Simulation summary

Task: estimate the hybrid DFT (HSE06) result for NpTh₂Na₃N₆ [C2/m].
Answer: computed minimum direct band gap 2.24 eV, computed Eg^SOC 1.88 eV and computed minimum direct band gap with spin-orbit coupling 1.92 eV

Task: estimate the hybrid DFT (HSE06) result for ZnCd₂Hg₂Te₅ [C2].
Answer: computed minimum direct band gap 1.00 eV

Task: estimate the DFT (r2SCAN) result for Sr₃B₂S₆ [C2/c].
Answer: computed minimum direct band gap 2.70 eV

Task: estimate the hybrid DFT (HSE06) result for FeCoSr₄O₈ [Cmmm].
Answer: computed minimum direct band gap 1.37 eV